Simulation summary

SiO₂ (100) [P4₁2₁2] grown on AlInP₂ (100) [P4̄m2] [zincblende (110)]
functional: r2SCAN+rVV10
minimum interfacial distance: 1.67 angstrom

SiO₂ (011̄1) [P3₂21] grown on AlF₃ (101̄4) [R3̄c]
functional: r2SCAN+rVV10
minimum interfacial distance: 1.59 angstrom